Simulation summary

1. NbPtGa (space group F-43m): r²SCAN (remark: signs depend on the cell's orientation) Pockels tensor component r<sub>41</sub> -3.01 pm/V
2. orthorhombic C3H4AgN3 (space group Pna2_1): r2SCAN and r2SCAN+rVV10 (remark: signs depend on the cell's orientation) Pockels tensor component r<sub>51</sub> 0.88 pm/V, Pockels tensor component r<sub>13</sub> 0.82 pm/V, Pockels tensor component r<sub>42</sub> -0.79 pm/V, Pockels tensor component r<sub>23</sub> -0.49 pm/V, Pockels tensor component r<sub>33</sub> 0.33 pm/V
3. tetragonal YInWO<sub>6</sub> (space group P4<sub>2</sub>nm, #102): r²SCAN (remark: signs depend on the cell's orientation) Pockels tensor component r<sub>33</sub> 4.97 pm/V, Pockels tensor component r<sub>51</sub> 1.07 pm/V, Pockels tensor component r<sub>13</sub> 0.99 pm/V
4. rhombohedral CaMg<sub>2</sub>WO<sub>6</sub> (space group R3, #146): r²SCAN (remark: signs depend on the cell's orientation) Pockels tensor component r<sub>33</sub> -7.25 pm/V, Pockels tensor component r<sub>22</sub> 2.47 pm/V, Pockels tensor component r<sub>13</sub> -1.06 pm/V, Pockels tensor component r<sub>51</sub> -0.81 pm/V, Pockels tensor component r<sub>11</sub> -0.60 pm/V, Pockels tensor component r<sub>41</sub> -0.20 pm/V
5. Mg2CdO3 (space group Cc): r²SCAN (remark: signs depend on the cell's orientation) Pockels tensor component r<sub>33</sub> -2.69 pm/V, Pockels tensor component r<sub>11</sub> 1.65 pm/V, Pockels tensor component r<sub>62</sub> -1.61 pm/V, Pockels tensor component r<sub>21</sub> -1.58 pm/V, Pockels tensor component r<sub>13</sub> 0.98 pm/V, Pockels tensor component r<sub>23</sub> 0.91 pm/V
6. monoclinic strontium tantalum oxynitride (space group Cc, #9): r²SCAN (remark: signs depend on the cell's orientation) Pockels tensor component r<sub>33</sub> 36.3 pm/V, Pockels tensor component r<sub>11</sub> -29.4 pm/V, Pockels tensor component r<sub>31</sub> -28.7 pm/V, Pockels tensor component r<sub>51</sub> 26.1 pm/V, Pockels tensor component r<sub>13</sub> 21.0 pm/V, Pockels tensor component r<sub>21</sub> -19.2 pm/V
7. rhombohedral magnesium zirconate (space group R3c, #161): r²SCAN (remark: signs depend on the cell's orientation) Pockels tensor component r<sub>33</sub> 9.28 pm/V, Pockels tensor component r<sub>22</sub> -1.78 pm/V, Pockels tensor component r<sub>51</sub> 1.47 pm/V, Pockels tensor component r<sub>13</sub> -0.54 pm/V
8. orthorhombic La<sub>2</sub>Se<sub>2</sub>S (space group Cmc2<sub>1</sub>, #36): r2SCAN and r2SCAN+rVV10 (remark: signs depend on the cell's orientation) Pockels tensor component r<sub>13</sub> 3.37 pm/V, Pockels tensor component r<sub>51</sub> 3.15 pm/V, Pockels tensor component r<sub>33</sub> -2.26 pm/V, Pockels tensor component r<sub>23</sub> -1.44 pm/V, Pockels tensor component r<sub>42</sub> -0.53 pm/V